First-principles data

compound  symmetry  method  result
monoclinic BaGa2O4  Cc, No. 9  r2SCAN  constant-volume heat capacity (Cv, 50 K) 30.8 J/(mol K); constant-volume heat capacity (Cv, 100 K) 65.8 J/(mol K); constant-volume heat capacity (Cv, 200 K) 110.6 J/(mol K); constant-volume heat capacity (Cv, 298 K) 135.8 J/(mol K); constant-volume heat capacity (Cv, 600 K) 162.4 J/(mol K); constant-volume heat capacity (Cv, 1000 K) 170.1 J/(mol K)
Pd5Al3  Pbam  r2SCAN  constant-volume heat capacity (Cv, 50 K) 53.6 J/(mol K); constant-volume heat capacity (Cv, 100 K) 119.2 J/(mol K); constant-volume heat capacity (Cv, 200 K) 171.2 J/(mol K); constant-volume heat capacity (Cv, 298 K) 185.6 J/(mol K); constant-volume heat capacity (Cv, 600 K) 196.0 J/(mol K); constant-volume heat capacity (Cv, 1000 K) 198.4 J/(mol K)
orthorhombic CuGaAl2  Cmcm, No. 63  r2SCAN  convex hull distance ΔE_hull 133 meV per atom; cohesive energy 3.50 eV/atom; DOS at the Fermi level 0.34 per eV per atom; unrenormalized Sommerfeld coefficient γ0 3.24 mJ/(mol K²); mass per unit volume 4.99 g/cm3
tetragonal Gd3PuB24  P4/mmm, No. 123  r2SCAN  convex hull distance ΔE_hull 1 meV per atom; cohesive energy 6.35 eV/atom; DOS at the Fermi level 0.17 per eV per atom; unrenormalized Sommerfeld coefficient γ0 11.5 mJ/(mol K²); mass per unit volume 5.86 g/cm3; E_form (SOC) -0.489 eV/atom
cubic VMo3  Fm-3m, No. 225  PBEsol  lowest ω_opt(Γ) (< 0 if imaginary) 225.1 cm^-1; mean coefficient of linear thermal expansion at room temperature 5.091 ×10⁻⁶ K⁻¹; macroscopic Grüneisen parameter at room temperature 1.538; constant-pressure heat capacity at room temperature 93.20 J/(mol K); 298.15 K entropy 105.80 J/(mol K)
tetragonal La6Sn3O2  I4/mmm, No. 139  r2SCAN+rVV10, harmonic  r2SCAN first phonon gap ω_top/ω_bottom (no gap = 1) 1.42; E_ZPE (r2SCAN) 24.8 meV per atom; r²SCAN-calculated S_vib at 298 K 446 J/(mol K)
monoclinic YScMo2C3  Cm, No. 8  r2SCAN  convex hull distance ΔE_hull 60 meV per atom; cohesive energy 6.46 eV/atom; DOS at the Fermi level 0.32 per eV per atom; unrenormalized Sommerfeld coefficient γ0 5.25 mJ/(mol K²); mass per unit volume 6.12 g/cm3
LaPt3Ge2  C2/m  r2SCAN  convex hull distance ΔE_hull 14 meV per atom; cohesive energy 5.71 eV/atom; DOS at the Fermi level 0.51 per eV per atom; unrenormalized Sommerfeld coefficient γ0 7.20 mJ/(mol K²); mass per unit volume 12.96 g/cm3; E_form (SOC) -0.895 eV/atom